First-principles data

compound; space group; method; remark; formation energy [eV per atom]
Hf2MoAl; P4/mmm; DFT-r2SCAN; -; -0.32
InAtBr2; C2/m; r²SCAN+rVV10; -; -0.81
ordered GeS0.8Te0.2; C2/m; optB88-vdW; doubtful: it includes the strain energy of another functional's geometry; -0.32
ordered In1.5Ga0.5Ge2O7; R-3m; DFT-PBEsol; -; -1.69
BaFe12O19; P63/mmc; r²SCAN+D4; -; -1.83
TaWFe2Co8; P-4m2; DFT-PBEsol; -; -0.04
Heusler LiPd2Ge; -; BLYP; -; -0.55
Sc2SbS; Pmmn; DFT-r2SCAN; -; -1.56
ordered Zr0.5Ti0.5Zn5; C2/m; DFT-HSE06; -; -0.13
Na2Li2RhO4; C2/m; DFT-PBEsol; -; -1.45
double perovskite Ca2AlTaO6; -; HSE06+D3; -; -3.28
Sc4TiVPt6; C2/m; DFT-PBEsol; -; -0.97
C18H26CuN4O4; P-1; r²SCAN+rVV10; -; -0.23
BAsO3Se; R3; r²SCAN+rVV10; -; -1.40
Cs2SiP2; Ibam; DFT-HSE06; -; -0.55
Ga6B; P1; DFT-r2SCAN; -; 0.09